Formula	Space group	Functional	Unit-cell volume (20 atoms) [Å³]
Ba2ZnAsP	Ima2	r2SCAN meta-GGA	594.5